DFT results

* LiBaBi [P63/mmc, #194]: DFT (PBEsol) lowest optical phonon at the zone centre (negative if imaginary) 51.92 cm⁻¹
* In(101) on KBr(001) (rock salt structure): r²SCAN+rVV10 with HSE06 band edges electron barrier 2.31 eV
* Co4SSe3 [Pmn21, #31]: DFT-LDA volume 15.0 Å³ per atom
* Sr2MnAlTe5 [Cmc21, #36]: r²SCAN+rVV10 electrons per atom (filled shells, Mn 3d) 5.4, band centre from the Fermi level (filled shells, Mn 3d) -3.29 eV, electrons per atom (filled shells, Al 3p) 1.9, electrons per atom (filled shells, Te 5s) 1.8, band centre from the Fermi level (filled shells, Te 5s) -10.67 eV, electrons per atom (filled shells, Te 5p) 4.9
* MgMoRh2 [P4/mmm, #123], In(Mg), 1 out of 8: DFT (r2SCAN) substitution energy -0.27 eV
* Li5Pt2H9 [I4/mcm, #140]: DFT (r2SCAN) volume 9.1 Å³ per atom
* Cs2Ge2Se5 [C2/c], (100) surface, ending in Se over Se and Cs: r²SCAN+rVV10 surface energy 0.18 J/m²
* Co4GaGe3 [R3, #146]: r²SCAN+DMFT at 600 K with a fixed double counting, paramagnetic, from the conductivity under 0.5 eV plasma energy of the conductivity under 0.5 eV by DMFT 2.65 eV
* HfZrO4 [Pc, #7], Al(Hf)–F(O) complex, long-range-ordered alloy: DFT (r2SCAN) binding energy (positive if they attract) (Al_Hf(0) + F_O(+1) → Al_Hf–F_O(+1)) 0.19 eV, binding energy (positive if they attract) (Al_Hf(-1) + F_O(+1) → Al_Hf–F_O(0)) 0.55 eV, binding energy (positive if they attract) (Al_Hf(-1) + F_O(0) → Al_Hf–F_O(-1)) 0.41 eV, binding energy (positive if they attract) (Al_Hf(-1) + F_O(-1) → Al_Hf–F_O(-2)) 0.30 eV
* CaLaMgAl [F-43m, #216]: DFT (r2SCAN) reflectance (450 nm) 68 %, reflectance (550 nm) 64 %, reflectance (633 nm) 59 %, reflectance (650 nm) 58 %
* SnGe [P21, #4]: DFT (PBEsol) calculated gap between filled and empty levels 0.000 eV
* La2CuAu3Ga4 [P-4m2, #115]: DFT (r2SCAN) calculated band gap with spin-orbit coupling 0.00 eV